First-principles data

At the r2SCAN meta-GGA level, TaMo3 (space group Immm) shows an optical reflectivity R at 450 nm of 59 %, an optical reflectivity R at 550 nm of 58 %, an optical reflectivity R at 633 nm of 58 % and an optical reflectivity R at 650 nm of 59 %.
At the HSE06 hybrid DFT level, Rh5Pt (space group P4/mmm) (on the lattice of Rh5Co) shows a calculated band-gap energy of 0.00 eV.
At the r2SCAN+U shifted to the HSE06 gap level, Ag2MgFeF7 (space group Imma) shows an energy at which direct absorption first reaches 1 per micrometre of 3.55 eV, a calculated E_onset − Eg of 0.04 eV, an energy at which direct absorption first reaches 10 per micrometre of 3.56 eV, an α_dir(589 nm) of 0.00 per μm and an ideal PCE at 0.5 μm absorber thickness (direct transitions only) of 1.0 %.
At the PET-OMAD-S+D3(BJ) (machine-learned potential) level, HgGaAlTeSe3 (space group P1) shows a S-wave velocity of the polycrystalline material of 1.830 km/s and a Debye temperature from elastic wave velocities of 206.0 K.